| formula | symmetry | functional | result |
|---|---|---|---|
| YTiO₃ | Cc | r²SCAN+U | elastic constant (C44) 89.5 GPa; elastic constant (C55) 98.6 GPa; elastic constant (C66) 63.9 GPa; elastic constant (C15) -12.3 GPa; elastic constant (C25) 0.3 GPa; elastic constant (C35) -5.8 GPa |
| Y5P4O | I4 | r2SCAN | elastic constant (C11) 182 GPa; elastic constant (C12) 51.5 GPa; elastic constant (C13) 24.1 GPa; elastic constant (C33) 193 GPa; elastic constant (C44) 45.8 GPa; elastic constant (C66) 57.5 GPa |
| YTa₂N₄ | Cmcm | r2SCAN | elastic constant (C44) 168 GPa; elastic constant (C55) 146 GPa; elastic constant (C66) 202 GPa |
| Hg₄CdAs₂I₄ | P2₁ | r²SCAN+rVV10 | elastic constant (C46) -0.1 GPa |
| rock salt thallium bromide | Fm3̄m | r²SCAN+rVV10 | elastic constant (C11) 52.8 GPa; elastic constant (C12) 6.7 GPa; elastic constant (C44) 1.8 GPa |
| CaZr4Rh5 | P4/mmm | r2SCAN | elastic constant (C11) 171 GPa; elastic constant (C12) 106 GPa; elastic constant (C13) 90.4 GPa; elastic constant (C33) 181 GPa; elastic constant (C44) 37.1 GPa; elastic constant (C66) 46.8 GPa |